Computed values

r2SCAN+rVV10 run on Sr₃Bi₂O (strontium bismuth oxide) (space group Cmcm) finished: unit-cell volume (24 atoms) = 733.9 Å³
SOGGA11 run on GaBP₂ (space group P3m1) finished: unit-cell volume = 125.0 Å³, number of atoms in the cell = 8, volume per atom = 15.62 Å³